compound & symmetry & case & theory & remark & result \\
\hline
TiMo3N4 & P2/m & +1.5% biaxial strain in the (001) plane & GGA-PBEsol & - & electronic density of states near the Fermi level (within about 0.2 eV) 0.448 states/eV per atom; strain energy E$_{s}$ 9.045 meV/atom; average in-plane stress (σ$_{xx}$ + σ$_{yy}$)/2 (tensile > 0) 9.901 GPa \\
LiMgHgBi & F$\bar{4}$3m, No. 216 & - & r2SCAN meta-GGA & - & energy above hull (E$_{hull}$) 70 meV/atom; cohesion energy 1.84 eV per atom; crystallographic density D$_{x}$ 8.00 g/cc; ΔH$_{f}$ (incl. SOC) -0.333 eV per atom \\
Sr$_{2}$LaMg & P4mm, No. 99 & - & r2SCAN meta-GGA & - & saturation magnetic polarisation J$_{s}$ 0.087 T; spin polarisation at the Fermi level 44 % \\
C11H10Br2O3 & P21 & - & r2SCAN+rVV10 & - & C 2p orbital occupancy per atom 2.7; DOS-weighted average of E − E$_{VBM}$ over occupied C 2p states -5.01 eV; H 1s orbital occupancy per atom 0.7; DOS-weighted average of E − E$_{VBM}$ over occupied H 1s states -5.16 eV; O 2p orbital occupancy per atom 4.6; DOS-weighted average of E − E$_{VBM}$ over occupied O 2p states -3.82 eV \\
C$_{3}$H$_{3}$O$_{2}$N$_{4}$I & P$\bar{1}$, No. 2 & - & r2SCAN+rVV10 & - & electron effective mass for density of states calculations 6.7 m₀; N$_{c}$ at 300 K 4.3e+20 cm⁻³; splitting between the lowest and second-lowest conduction bands 0.22 eV; hole effective mass m$_{h}$* 1.8 m₀; m$_{dh}$* 3.6 m₀; effective density of states in the valence band at 300 K 1.7e+20 cm⁻³ \\
La$_{7}$CoPt$_{4}$ & Cm, No. 8 & - & r2SCAN meta-GGA & - & bulk modulus B 55 GPa \\
EuTa$_{2}$WS$_{6}$ & Amm2, No. 38 & - & r2SCAN meta-GGA & - & crystallographic density D$_{x}$ 7.04 g/cc; energy above the convex hull of competing phases 8 meV/atom; cohesion energy 5.79 eV per atom \\
C14H20Se4 & P21/c & - & r2SCAN+rVV10 & - & calculated minimum direct band gap 3.32 eV \\
V6AlSb & Pm-3 & - & r2SCAN meta-GGA & - & bulk modulus B 175 GPa \\
VS$_{2}$IBr & P$\bar{1}$, No. 2 & - & DFT-LDA & doubtful: it includes the strain energy of another functional's geometry & heat of formation -0.88 eV per atom \\
Sc$_{4}$Mo$_{2}$AsTe & Cmmm, No. 65 & - & GGA-PBEsol & - & crystallographic density D$_{x}$ 5.894 g/cc; mean distance to the closest neighbouring atom 2.745 angstrom; length of lattice vector a 9.706 angstrom; length of lattice vector b 11.26 angstrom; unit-cell parameter c 2.960 angstrom; average of the 6 shortest interatomic distances from the Mo site 2.838 angstrom \\
SrZn2As2 & Pnma & - & r2SCAN meta-GGA & - & magnetic moment per atom 0.00 μB per atom \\
CdZnO2 & Pna21 & O vacancy, site 4a at 0.06 0.61 0.36 & HSE06 hybrid DFT & further charges may be stable & transition level (2+/0) above E$_{v}$ 1.24 eV; transition level (2+/0) below E$_{c}$ 0.36 eV \\
Ca$_{3}$Ni$_{2}$Ga$_{4}$ & C2/m, No. 12 & - & r2SCAN meta-GGA & - & nearest-neighbour Ni–Ga distance 2.36 angstrom; nearest-neighbour Ca–Ni distance 3.03 angstrom; nearest-neighbour Ca–Ga distance 3.08 angstrom \\
RbLaTe4 & P4/nbm & - & r2SCAN+rVV10 & - & DOS-weighted average of E − E$_{VBM}$ over occupied Te 5s states -11.01 eV; Te 5p orbital occupancy per atom 4.4; DOS-weighted average of E − E$_{VBM}$ over occupied Te 5p states -2.54 eV \\
Ti$_{4}$CoAu$_{8}$Al$_{3}$ & P4/mmm, No. 123 & P = 8 GPa & PBEsol+DMFT & - & largest persistent d-electron local moment in the paramagnet 1.670 μB; largest instantaneous d-shell moment m$_{inst}$ 1.883 μB \\
TlAuCl2F2 & C2/c & - & r2SCAN+rVV10 & - & EFG V$_{zz}$ (Tl) -5.71 ×10²¹ V/m²; EFG V$_{zz}$ (Cl) 26.6 ×10²¹ V/m²; EFG asymmetry parameter η at the Cl site 0.08; magnitude of e²qQ/h at the Cl site 52.5 MHz; highest ν$_{NQR}$(Cl) 26.3 MHz \\
CoSbS$_{2}$ & R$\bar{3}$m, No. 166 & - & r2SCAN meta-GGA & - & unscreened free-carrier plasma energy ħω_p 5.26 eV; unscreened plasma energy (minimum over polarisation directions) 1.65 eV; lowest plasmon excitation energy 20.45 eV; onset of interband transitions 0.30 eV; α$_{s}$ (opaque sample) 43 %; luminous transmittance of a 10 nm thick film 26 % \\
MnCoP$_{2}$ & P2$_{1}$/m, No. 11 & - & r2SCAN meta-GGA & - & atomic volume 11.7 Å³ per atom \\
Y$_{3}$O$_{4}$Br & Cmcm, No. 63 & substitutional C on the O site, Wyckoff site 8f, x = 0, y = 0.27, z = 0.09 & r2SCAN with HSE06 band edges & further charges may be stable & zero-phonon line energy E$_{ZPL}$ for capture of a hole by the defect with charge 0 3.24 eV; structural relaxation energy after a defect of charge 0 captures a hole 1.94 eV; average vibrational quantum for hole capture by a center of charge 0 27 meV; lower bound on the Huang–Rhys factor S for hole capture in charge state 0 71.7; classical hole capture barrier (q = 0) 0.22 eV; luminescence peak if a centre of charge 0 captures a hole radiatively 1.30 eV \\
ScNiAs & F$\bar{4}$3m, No. 216 & - & HSE06 hybrid DFT & - & clamped-ion dielectric permittivity ε(∞) 14.4; index of refraction (n) 3.80; birefringence magnitude 0.000; electronic zero-frequency reflectivity R(0) 0.340; electronic polarizability 9.48 Å³ per formula unit \\
RbUPuO$_{6}$ & C2/m, No. 12 & - & r2SCAN shifted to the HSE06 gap & - & calculated E$_{onset}$ − E$_{g}$ 0.15 eV; direct absorption edge (α = 10 μm⁻¹) 3.38 eV; α$_{dir}$(589 nm) 0.00 per μm; ideal solar conversion efficiency of a 0.5 micron thick PV cell without phonon-assisted absorption 8.4 % \\
C14H13BrN2OS & P-1 & - & HSE06 hybrid DFT & - & calculated band gap 3.48 eV \\
C2H8ClN5O & P-1 & -1.5% uniaxial strain along [001] & DFT-LDA & doubtful & conduction-band effective mass 5.97 m₀ \\
CrNbO4 & I41md & at 600 K & r2SCAN+U & - & heat-carrier mean free path (median) 12 nm; median group velocity of heat-carrying phonons 3.9 km s⁻¹; median τ of heat-carrying phonons 2.2 ps \\
BaCu2InSe4 & I-42m & - & r2SCAN+rVV10 & - & EFG V$_{zz}$ (Ba) -2.29 ×10²¹ V/m²; EFG asymmetry parameter η at the Ba site 0.00; magnitude of e²qQ/h at the Ba site 13.1 MHz; highest ν$_{NQR}$(Ba) 6.54 MHz; EFG V$_{zz}$ (Cu) 1.95 ×10²¹ V/m²; EFG asymmetry parameter η at the Cu site 0.00 \\
Ca$_{2}$Au$_{4}$Al$_{3}$Sn & P$\bar{4}$m2, No. 115 & - & r2SCAN meta-GGA & - & CIELAB lightness L* 86; CIE a* -4; yellowness (b*) 11; C* (CIELAB color) 12 \\
In$_{2}$GaAl$_{4}$P$_{7}$ & Imm2, No. 44 & neutral In vacancy defect, simulation box of 28 atoms & HSEsol & doubtful: the moment doesn't fit the electron count, so bands are partly filled on this k-mesh & calculated width of the largest electronic gap close to E$_{F}$ 1.026 eV; calculated electronic gap between occupied and empty levels 0.000 eV; total spin magnetic moment of the cell 2 μB; largest atomic spin magnetic moment 0.471 μB \\
La$_{8}$In$_{2}$Al & C2/m, No. 12 & - & r2SCAN meta-GGA & - & average La Bader charge 0.69 e; average In Bader charge -1.84 e; average Al Bader charge -1.81 e \\
YAgTe$_{2}$O$_{8}$ & I$\bar{4}$, No. 82 & - & r2SCAN meta-GGA & - & Ag-projected ⟨ω$_{ph}$⟩ 99 cm^-1; Y-projected ⟨ω$_{ph}$⟩ 167 cm^-1; Te-projected ⟨ω$_{ph}$⟩ 219 cm^-1; O-projected ⟨ω$_{ph}$⟩ 419 cm^-1 \\
Ba$_{4}$Ag & Pm$\bar{3}$m, No. 221 & - & r2SCAN meta-GGA & - & electronic density of states near the Fermi level (within about 0.2 eV) 0.960 states/eV per atom; intraband plasma frequency ω$_{p}$ (isotropic average) 1.927 eV; product of resistivity and electron mean free path, averaged over directions 51.65 10⁻¹⁶ Ω m² \\
SrAu$_{3}$Ge & P4/nmm, No. 129 & - & r2SCAN meta-GGA & - & Sr-projected ⟨ω$_{ph}$⟩ 93 cm^-1; Au-projected ⟨ω$_{ph}$⟩ 69 cm^-1; Ge-projected ⟨ω$_{ph}$⟩ 166 cm^-1 \\